Computed values

Within r²SCAN, contact part, Al6Co5Fe5Si4 (I-4, tetragonal) (element: Fe) is found to have a Fermi contact hyperfine field at Fe of 0.00 T.